Simulation summary

According to r2SCAN, a Mg–vacancy defect pair (Mg_Al–v_La) in rhombohedral AlLaO3 has an Eb (Mg_Al¹⁻ + v_La²⁻ → (Mg_Al–v_La)³⁻, positive = bound) of -0.19 eV and an Eb (Mg_Al¹⁻ + v_La³⁻ → (Mg_Al–v_La)⁴⁻, positive = bound) of -0.33 eV.
According to r2SCAN, a vacancy of Ge next to a vacancy of O in rutile GeO2 (P42/mnm) (remark: v_Ge–v_O(+2) can rearrange into a lower defect; the host may rearrange around v_Ge–v_O(+2); a lower state of v_Ge–v_O(+2) may be missing; v_Ge–v_O can rearrange into a lower defect; v_Ge(0) can rearrange into a lower defect; the host may rearrange around v_Ge(0); v_Ge can rearrange into a lower defect) has an Eb (v_Ge⁰ + v_O²⁺ → (v_Ge–v_O)²⁺, positive = bound) of 2.10 eV.
According to HSE06, a F–H defect pair (F_i–H_i) in GaN (remark: F_i–H_i(+2) can rearrange into a lower defect; F_i–H_i can rearrange into a lower defect; F_i can rearrange into a lower defect) has an Eb (Fermi energy at the valence band edge, positive = bound) of 0.06 eV.
According to r2SCAN, Hf on In's site next to Zn on In's site in bixbyite In2O3 (Ia-3) has an Eb (Hf_In¹⁺ + Zn_In⁰ → (Hf_In–Zn_In)¹⁺, positive = bound) of 0.14 eV and an Eb (Hf_In¹⁺ + Zn_In¹⁻ → (Hf_In–Zn_In)⁰, positive = bound) of 0.47 eV.
At the r2SCAN level, a Sc–Zr defect pair (Sc_Hf–Zr_Hf) in HfO2 (Pca2_1, No. 29) shows an Eb (Sc_Hf⁰ + Zr_Hf⁰ → (Sc_Hf–Zr_Hf)⁰, positive = bound) of 0.01 eV and an Eb (Sc_Hf¹⁻ + Zr_Hf⁰ → (Sc_Hf–Zr_Hf)¹⁻, positive = bound) of 0.02 eV.
At the r2SCAN level, a Ta–H defect pair (Ta_Mo–H_i) in 2H-MoS2 shows an Eb (Ta_Mo¹⁻ + H_i¹⁺ → (Ta_Mo–H_i)⁰, positive = bound) of 0.60 eV.
At the r2SCAN level, Cl on O's site next to S on O's site in beta-Ga2O3 (C2/m) shows an Eb (Cl_O¹⁺ + S_O²⁺ → (Cl_O–S_O)³⁺, positive = bound) of -0.43 eV and an Eb (Cl_O¹⁺ + S_O⁰ → (Cl_O–S_O)¹⁺, positive = bound) of 0.01 eV.
According to HSE06, F on O's site next to a vacancy of Si in ZrSiO4 (I41/amd) (remark: F_O–v_Si can rearrange into a lower defect; the host may rearrange around F_O(-1); v_Si can rearrange into a lower defect) has an Eb (Fermi level at the host's own trapped electron's level, positive = bound) of 1.37 eV.
According to HSE06, Si on B's site next to interstitial H in cubic BAs (F-43m) has an Eb (Fermi energy at the valence band edge, positive = bound) of -0.45 eV, an Eb (Fermi energy at mid-gap, positive = bound) of 1.09 eV, an Eb (Fermi energy at the conduction band edge, positive = bound) of 1.15 eV and an Eb (neutral defects, positive = bound) of 2.01 eV.
At the HSE06 level, an As–O defect pair (As_Si–O_i) in zinc-blende Si0.5Ge0.5 (F-43m, No. 216) (ordered alloy) (remark: As_Si–O_i(+1) can rearrange into a lower defect) shows an Eb (As_Si¹⁺ + O_i⁰ → (As_Si–O_i)¹⁺, positive = bound) of 0.09 eV.
According to HSE06, C on O's site next to N on O's site in monoclinic ZrO2 (P21/c) (remark: the host may rearrange around C_O(+4); a level of C_O–N_O may be missing) has an Eb (C_O⁴⁺ + N_O¹⁻ → (C_O–N_O)³⁺, positive = bound) of 2.99 eV.
At the PBE0 level, a S–S defect pair (S_O–S_O) in ZnO (remark: the host may rearrange around S_O(+2)) shows an Eb (S_O⁰ + S_O²⁺ → (S_O–S_O)²⁺, positive = bound) of 0.90 eV.
At the HSE06 level, a B–Ti defect pair (B_Mg–Ti_Mg) in MgO (remark: B_Mg–Ti_Mg(-3) can rearrange into a lower defect; B_Mg–Ti_Mg(-3) has rearranged away from the named sites; the host may rearrange around B_Mg–Ti_Mg(-3); some electrons of B_Mg–Ti_Mg(-3) may be the host's own; B_Mg–Ti_Mg can rearrange into a lower defect; some electrons of B_Mg(-2) may be the host's own) shows an Eb (Fermi energy at the conduction band edge, positive = bound) of 1.76 eV.
According to HSE06, a F–vacancy defect pair (F_O–v_Zr) in ordered Hf0.5Zr0.5O2 (Pc, No. 7) (ordered alloy) (remark: F_O–v_Zr can rearrange into a lower defect; v_Zr can rearrange into a lower defect) has an Eb (F_O¹⁺ + v_Zr²⁻ → (F_O–v_Zr)¹⁻, positive = bound) of 1.12 eV and an Eb (F_O¹⁺ + v_Zr⁴⁻ → (F_O–v_Zr)³⁻, positive = bound) of 1.58 eV.
At the PBE0 level, interstitial O next to interstitial O in β-Si3N4 (P63/m) (remark: O_i–O_i(-4) may not be converged; O_i–O_i can rearrange into a lower defect; the host may rearrange around O_i(-2)) shows an Eb (O_i²⁻ + O_i²⁻ → (O_i–O_i)⁴⁻, positive = bound) of -1.29 eV.
At the HSE06 level, S on C's site next to interstitial O in 4H-SiC (P63mc) (remark: S_C–O_i(+2) is lower with its parts further apart) shows an Eb (Fermi energy at the valence band edge, positive = bound) of -0.45 eV.